Calculated properties

B2 MgAu (Pm-3m, no. 221) by r2SCAN -> volume of the conventional unit cell (Z = 1) 35.00 Å³
monoclinic MoW2N3 (Cm, no. 8) by r²SCAN+D3(BJ) -> volume of the conventional unit cell 120.8 Å³, number of formula units Z 2
BiAsO3 (P21/c) by HSE06+D3 -> volume of the conventional unit cell (20 atoms) 292.4 Å³
Zn4CuSi (P4/mmm) by HISS -> volume of the conventional unit cell 97.67 Å³, number of formula units Z 1, volume per atom 16.28 Å³
tetragonal Hf2PdCu3 (P4mm, no. 99) by PBEsol -> volume of the conventional unit cell 90.87 Å³, number of atoms in the cell 6
monoclinic TaNbP2O10 (Pm, no. 6) by PET-MAD-S 1.6 (machine-learned potential) -> volume of the conventional unit cell (14 atoms) 171.5 Å³
tetragonal SrRuO3 (I4/mcm, no. 140) by MACE-MPA-0 (machine-learned potential) -> volume of the conventional unit cell 251.0 Å³, number of atoms in the cell 20
monoclinic CoSnNbO6 (P2, no. 3) by r²SCAN+U+rVV10 -> volume of the conventional unit cell 796.3 Å³, number of formula units Z 8
InGa2AlAs4 (I-4) by PBEsol -> volume of the conventional unit cell (16 atoms) 383.4 Å³
tetragonal Ba2Fe2OSe2H2 (I4/mmm, no. 139) by PBEsol -> volume of the conventional unit cell (18 atoms) 323.4 Å³, volume per atom 17.97 Å³
cubic Li2Pt3B (P4_332, no. 212) by r²SCAN+rVV10 -> volume of the conventional unit cell (Z = 4) 309.8 Å³
Bi2Ge3O9 (P63/m) by r²SCAN+rVV10 -> volume of the conventional unit cell 410.5 Å³, number of atoms in the cell 28, volume per atom 14.66 Å³
rhombohedral Sc2N (R-3m, no. 166) by r2SCAN -> volume of the conventional unit cell (hexagonal axes, 9 atoms) 143.6 Å³, volume per atom 15.96 Å³
monoclinic Pu3O5N (C2/c, no. 15) by r2SCAN -> volume of the conventional unit cell (Z = 4) 464.8 Å³
rhombohedral SnLa2PbO6 (R3, no. 146) by MACE-MPA-0+D3(BJ) (machine-learned potential) -> volume of the conventional unit cell (hexagonal axes) 970.1 Å³, number of atoms in the cell 60
MnP-type PdSn by r2SCAN -> volume of the conventional unit cell (8 atoms) 155.6 Å³, volume per atom 19.45 Å³